We ran a thermal average over PBEsol's bands (fitted to HSE06's, with spin-orbit coupling) on Cs3Ag3As2 (R-3m, no. 166) and found that its valence-band conductivity effective mass based on HSE06 bands is 1.259 mₑ.